compound & symmetry & theory & remark & result \\
\hline
IrNiCuAl3 & P4mm & DFT-PBEsol & - & unit cell volume (6 atoms) 75.90 Å³ \\
monoclinic BaAg₂SiSTe₃ & Cm & BEEF-vdW & - & unit cell volume 507.2 Å³; number of atoms in the cell 16 \\
tetragonal BaLaMn₂O₆ & P4/mmm & DFT-r2SCAN & - & unit cell volume 118.7 Å³; number of formula units Z 1 \\
rhombohedral Pt₃TeO₆ & R3 & DFT-PBE & - & unit cell volume (hexagonal axes, Z = 3) 409.4 Å³ \\
monoclinic NiV₄S₈ & C2/m & DFT-r2SCAN & - & unit cell volume (Z = 2) 440.7 Å³ \\
trigonal MgZr & P3̄m1 & DFT-r2SCAN & - & unit cell volume (4 atoms) 93.14 Å³; volume per atom 23.28 Å³ \\
Mn2TeO6 & P312 & r²SCAN+rVV10 & - & unit cell volume 98.46 Å³; number of atoms in the cell 9; volume per atom 10.94 Å³ \\
CsCl-type ZrCo & - & DFT (LDA) & doubtful & unit cell volume (2 atoms) 29.86 Å³ \\
LiPd2Al & Fm-3m & DFT-r2SCAN & - & unit cell volume 214.1 Å³; number of atoms in the cell 16; volume per atom 13.38 Å³ \\
orthorhombic GdCu₆ & Pnma & DFT-r2SCAN & - & unit cell volume (Z = 4) 395.1 Å³ \\
rhombohedral Al₆O & R3̄m & B3PW91 & - & unit cell volume (hexagonal axes) 902.8 Å³; number of atoms in the cell 42 \\
hexagonal Hf₄GaPC₂ & P6̄m2 & TM & - & unit cell volume (8 atoms) 123.2 Å³ \\
orthorhombic Ti₃Rh & Cmcm & PET-OMat-S (machine-learned potential) & - & unit cell volume 253.3 Å³; number of atoms in the cell 16 \\
tetragonal ordered Sn₀.₂₅Si₀.₂₅Ge₀.₅ & P4̄m2 & SCAN & - & unit cell volume 99.02 Å³; number of atoms in the cell 4 \\
tetragonal LaAlGe & I4₁md & DFT-PBEsol & - & unit cell volume 273.7 Å³; number of formula units Z 4 \\
tetragonal Pd₁₂ZnSb₃ & P4/mmm & DFT-r2SCAN & - & unit cell volume (16 atoms) 253.1 Å³ \\
monoclinic Ba₃Ag₂Sb₄ & C2/m & DFT-r2SCAN & - & unit cell volume (18 atoms) 603.0 Å³ \\
CaBe2P2 & P-3m1 & WC & - & unit cell volume (Z = 1) 78.48 Å³ \\
rhombohedral CoPd₃Se₆ & R3̄ & DFT-r2SCAN & - & unit cell volume (hexagonal axes) 590.8 Å³; number of formula units Z 3; volume per atom 19.69 Å³ \\
NaPt3Be2 & P4/mmm & DFT-r2SCAN & - & unit cell volume 80.70 Å³; number of atoms in the cell 6; volume per atom 13.45 Å³ \\
cubic Mn₆Co₇Al₁₆ & Fm3̄m & DFT-PBE & - & unit cell volume (Z = 4) 1551 Å³ \\
hexagonal WSSe & P6̄m2 & PBE+D3(BJ) & - & unit cell volume (12 atoms) 223.0 Å³; volume per atom 18.58 Å³ \\
orthorhombic CBr₃F & Pnma & r²SCAN+rVV10 & - & unit cell volume 505.0 Å³; number of formula units Z 4 \\
orthorhombic CoP & Pnma & DFT-r2SCAN & - & unit cell volume 89.85 Å³; number of formula units Z 4 \\